DFT results

We ran r2SCAN+U on GdMnGe2O7 (Cmme) (at 600 K) and found that its size of cubic forces relative to harmonic forces in per cent for classical thermal motion is 19, its percentage contribution of four-phonon processes to the scattering of heat-carrying phonons is 11 and its tunnelling contribution as a percentage of thermal conductivity is 15.
We ran r2SCAN+rVV10 on Np1 Pm2 Rb2 S6 (#12) (remark: 4f levels left out) and found that its calculated energy band gap is 1.48 eV.